Computed values

When monoclinic CrPt2O6 [Pm] is calculated with r²SCAN+U, the conventional cell volume (Z = 2) is 186.7 Å³.

We ran RPBE on stishovite (SiO2) [P42/mnm] and found that its conventional cell volume is 49.14 Å³ and its number of atoms in the cell is 6.

When trigonal PI3 [P31m] is calculated with rev-vdW-DF2, the conventional cell volume is 175.4 Å³, the number of atoms in the cell is 4 and the volume per atom is 43.86 Å³.

We ran PBE on rhombohedral CoAg [R-3m] and found that its conventional cell volume (hexagonal axes) is 87.33 Å³, its number of atoms in the cell is 6 and its volume per atom is 14.56 Å³.

We ran r2SCAN on monoclinic Ga2Ag2TeS3 [C2] and found that its conventional cell volume is 376.6 Å³ and its number of atoms in the cell is 16.

We ran PBE+U on Fe2S3O9 [P63/m] and found that its conventional cell volume (Z = 2) is 403.5 Å³.

When zinc-blende ZnS [F-43m] is calculated with PET-MAD-S 1.6 (machine-learned potential), the conventional cell volume is 156.6 Å³ and the number of formula units Z is 4.

We ran r2SCAN on tetragonal Co8CrLaSi4 [I4/mcm] and found that its conventional cell volume (56 atoms) is 700.6 Å³.

We ran r2SCAN on La2FeN3 [Immm] and found that its conventional cell volume (Z = 2) is 179.2 Å³.

When rhombohedral Ga5P4As [R3m] is calculated with PBE, the conventional cell volume (hexagonal axes, 30 atoms) is 654.9 Å³.

We ran PBE on monoclinic Be4Ca2AsP3 [Cm] and found that its conventional cell volume is 329.0 Å³ and its number of atoms in the cell is 20.

When Ga2BiSb [P-4m2] is calculated with mBEEF (remark: doubtful: the cell isn't fully relaxed), the conventional cell volume is 121.8 Å³ and the number of atoms in the cell is 4.

We ran r²SCAN+rVV10 on monoclinic XeNO3F [P2_1/c] and found that its conventional cell volume is 377.5 Å³ and its number of atoms in the cell is 24.

We ran GFN1-xTB (tight binding) on Ge4Si [C2/m] and found that its conventional cell volume (20 atoms) is 477.2 Å³ and its volume per atom is 23.86 Å³.

When α-quartz GeO2 [P3121] is calculated with WC, the conventional cell volume is 119.2 Å³ and the number of formula units Z is 3.

We ran rSCAN on cubic AuCs [Pm-3m] and found that its conventional cell volume (Z = 1) is 78.72 Å³.

We ran PET-OMat-S (machine-learned potential) on tetragonal RhZrHf4 [P4/mmm] and found that its conventional cell volume is 124.9 Å³ and its number of atoms in the cell is 6.

We ran PET-OMat-S (machine-learned potential) on orthorhombic Au3SnNb8C4 [Imm2] and found that its conventional cell volume is 496.0 Å³ and its number of atoms in the cell is 32.

We ran r²SCAN+rVV10 on Cs2Sc2US6 [C2/m] and found that its conventional cell volume (Z = 2) is 632.1 Å³.

We ran LDA on hexagonal AlNaNH [P6_3mc] and found that its conventional cell volume is 87.79 Å³ and its number of formula units Z is 2.

We ran r2SCAN on Hf11Mo [Immm] and found that its conventional cell volume (24 atoms) is 521.2 Å³.

We ran r2SCAN on hexagonal InPtTb [P-62m] and found that its conventional cell volume is 195.3 Å³ and its number of formula units Z is 3.

We ran r²SCAN+rVV10 on triclinic C8H8Cu3Na2O16 [P-1] and found that its conventional cell volume is 410.7 Å³, its number of formula units Z is 1 and its volume per atom is 11.10 Å³.

We ran PET-OMAD-S (machine-learned potential) on HfZr2GeO8 [C2/m] and found that its conventional cell volume (24 atoms) is 282.5 Å³.